Ba2BiAs2 (space group Cmmm) by r²SCAN+rVV10 -> Re ε_r at 633 nm wavelength 6.0, ε″(633 nm) 14
RhAgZn6 (space group Pmm2) by DFT-r2SCAN -> Re ε_r at 633 nm wavelength -7.3, ε″(633 nm) 17
hexagonal Y3IrPdAgIn3 (space group #174) by DFT-r2SCAN -> Re ε_r at 633 nm wavelength -1.1, ε″(633 nm) 20
orthorhombic MoCr2B4 (space group #71) by DFT-r2SCAN -> Re ε_r at 633 nm wavelength -4.6, ε″(633 nm) 23
cubic Mo2Ru6B (space group #225) by DFT-r2SCAN -> Re ε_r at 633 nm wavelength -13, ε″(633 nm) 46
cubic Ir2CuGa (space group #225) by DFT-r2SCAN -> Re ε_r at 633 nm wavelength 0.74, ε″(633 nm) 14
Y2Au7Al12 (space group P-3) by DFT-r2SCAN -> Re ε_r at 633 nm wavelength -4.5, ε″(633 nm) 25
tetragonal Cu4Zn3 (space group #139) by DFT-r2SCAN -> Re ε_r at 633 nm wavelength -15, ε″(633 nm) 3.4
tetragonal Ti4Rh5Zn (space group #123) by DFT-r2SCAN -> Re ε_r at 633 nm wavelength 8.3, ε″(633 nm) 15
Ti2MnCoIr2Ga2 (space group P-4m2) by DFT-r2SCAN -> Re ε_r at 633 nm wavelength 12, ε″(633 nm) 15
SrCaNi4Si2 (space group P-6m2) by DFT-r2SCAN -> Re ε_r at 633 nm wavelength -1.6, ε″(633 nm) 9.9
orthorhombic BaCaMg10 (space group #47) by DFT-r2SCAN -> Re ε_r at 633 nm wavelength -18, ε″(633 nm) 16
cubic PtBe (space group #221) by DFT-r2SCAN -> Re ε_r at 633 nm wavelength -3.6, ε″(633 nm) 15
Ca2CoRh4B4 (space group Fmmm) by DFT-r2SCAN -> Re ε_r at 633 nm wavelength 1.3, ε″(633 nm) 21
tetragonal Ba4BiP (space group #123) by r²SCAN+rVV10 -> Re ε_r at 633 nm wavelength 6.8, ε″(633 nm) 4.1
tetragonal CaRh2B2 (space group #139) by DFT-r2SCAN -> Re ε_r at 633 nm wavelength 3.6, ε″(633 nm) 13